Computed values

Formula; Symmetry; Theory; E_f [eV/atom]
BaIn3Pt; I4mm; r2SCAN; -0.69
BeS2Zn; P-4m2; PBE; -0.90